r2SCAN+U run on NaLa4S5 in I4/m finished: shear modulus = 38 GPa, Young's modulus = 97 GPa
r2SCAN meta-GGA run on gallium monoxide in Immm finished: shear modulus = 55.5 GPa, Young's modulus = 143 GPa, Poisson ratio (ν) = 0.29, volumetric mass density = 5.32 g/cm^3, modulus of hydrostatic compression = 108 GPa, universal anisotropy factor A_U = 2.3
r2SCAN meta-GGA run on barium metasilicate in C2/c finished: shear modulus = 33.7 GPa, Young's modulus = 86.8 GPa, Poisson ratio (ν) = 0.29, volumetric mass density = 4.14 g/cm^3, modulus of hydrostatic compression = 66.9 GPa, universal anisotropy factor A_U = 0.32 [observed: BaSiO3 (monoclinic): density = 4.4 g/cm³]
r2SCAN meta-GGA run on Ca3Pt4Ge4 in Immm finished: shear modulus = 23 GPa, Young's modulus = 63 GPa
r2SCAN meta-GGA run on LiBaB3S6 in Cc finished: shear modulus = 10 GPa, Young's modulus = 26 GPa
r2SCAN meta-GGA run on BaZn2(AsO4)2 in P21/c finished: shear modulus = 19 GPa, Young's modulus = 51 GPa
r2SCAN meta-GGA run on Hf2(PO4)2(SO4) in Cc finished: shear modulus = 35.4 GPa, Young's modulus = 92.3 GPa, Poisson ratio (ν) = 0.30, volumetric mass density = 4.15 g/cm^3, modulus of hydrostatic compression = 62.8 GPa, universal anisotropy factor A_U = 2.4
r2SCAN meta-GGA run on YMgPt2Al2 in P-3m1 finished: shear modulus = 42.9 GPa, Young's modulus = 114 GPa, Poisson ratio (ν) = 0.33, volumetric mass density = 8.45 g/cm^3, modulus of hydrostatic compression = 103 GPa, universal anisotropy factor A_U = 0.54
r2SCAN meta-GGA run on V4W5Mo2 in C2/m finished: shear modulus = 100 GPa, Young's modulus = 268 GPa
r2SCAN meta-GGA run on Ti4AgZn5 in P4/mmm finished: shear modulus = 61.5 GPa, Young's modulus = 156 GPa, Poisson ratio (ν) = 0.27, volumetric mass density = 6.75 g/cm^3, modulus of hydrostatic compression = 114 GPa, universal anisotropy factor A_U = 0.86
r2SCAN meta-GGA run on FeSi2 in P4/mmm finished: shear modulus = 140 GPa, Young's modulus = 340 GPa, Poisson ratio (ν) = 0.21, volumetric mass density = 5.06 g/cm^3, modulus of hydrostatic compression = 193 GPa, universal anisotropy factor A_U = 0.10 [observed: density = 4.79 g/cm³ (tetragonal), bulk modulus = 182 GPa (α); FeSi2 (Cmce): Young's modulus = 205 GPa]
r2SCAN meta-GGA run on TaRh2Zn in I4/mmm finished: shear modulus = 94.1 GPa, Young's modulus = 249 GPa, Poisson ratio (ν) = 0.33, volumetric mass density = 12.9 g/cm^3, modulus of hydrostatic compression = 238 GPa, universal anisotropy factor A_U = 0.89
r2SCAN meta-GGA run on Ba8GdZrTi5TaO24 in Cm finished: shear modulus = 72 GPa, Young's modulus = 181 GPa
r2SCAN+rVV10 run on La2PbHO in I-4m2 finished: shear modulus = 33 GPa, Young's modulus = 86 GPa
r2SCAN+rVV10 run on CaPO3F·2H2O in P-1 finished: shear modulus = 19.8 GPa, Young's modulus = 52.1 GPa, Poisson ratio (ν) = 0.31, volumetric mass density = 2.44 g/cm^3, modulus of hydrostatic compression = 43.7 GPa, universal anisotropy factor A_U = 1.6
r2SCAN+rVV10 run on Cr2TiO8 in C2/c finished: shear modulus = 11.3 GPa, Young's modulus = 27.7 GPa, Poisson ratio (ν) = 0.22, volumetric mass density = 3.08 g/cm^3, modulus of hydrostatic compression = 12.1 GPa, universal anisotropy factor A_U = 4.2